Calculations on Mg₃Ni₂In (space group No. 227) with r²SCAN yield a L* value of 85, an a* of 3, a CIELAB b* of 4 and a CIELAB chroma C* of 5.
With r²SCAN, we obtain for CaAg8 (space group I4/mmm) a L* value of 93, an a* of 0.00, a CIELAB b* of 2 and a CIELAB chroma C* of 2.
Calculations on BaMgRu₂Ge₂ (space group No. 99) with r²SCAN yield a L* value of 71, an a* of -4, a CIELAB b* of 3 and a CIELAB chroma C* of 5.
With r²SCAN, we obtain for Sc3IrO (space group R-3c) a L* value of 67, an a* of -1, a CIELAB b* of -5 and a CIELAB chroma C* of 5.
Calculations on RhHfTe₄ (space group No. 10) with r²SCAN+rVV10 yield a L* value of 72, an a* of 2, a CIELAB b* of 1 and a CIELAB chroma C* of 2.
Calculations on Ca₂Ni₄Sn₃Ge (space group No. 115) with r²SCAN yield a L* value of 78, an a* of 2, a CIELAB b* of 15 and a CIELAB chroma C* of 15.
Calculations on Ni₅AlSi (space group No. 123) with r²SCAN yield a L* value of 84, an a* of 0.00, a CIELAB b* of 7 and a CIELAB chroma C* of 7.
Calculations on SrRhPdSn₂ (space group No. 129) with r²SCAN yield a L* value of 82, an a* of 2, a CIELAB b* of 10 and a CIELAB chroma C* of 11.